Calculated properties

* BaSbSe2F (P2_1/c, No. 14), 2D sheet, 1L nanosheet: SevenNet-0+D3(BJ) (machine-learned potential) cleavage energy 0.48 J/m²